DFT results

Formula, Space group, Case, Functional, Remark, Electronic DOS in a window of about ±0.2 eV centered on the Fermi energy [states/eV per atom]
Pt7Cu, Fm-3m, -, DFT (LDA), doubtful, 1.300
trigonal ZrNbCAs(112̄0) slab, P3̄m1, 6.7 Å film, optB88-vdW, -, 0.430
orthorhombic Zr₃TaNi₂, Fmm2, -, r2SCAN+rVV10, -, 0.863
tetragonal LaAg₆Si₂, P4/mmm, -, SCAN+rVV10, -, 0.381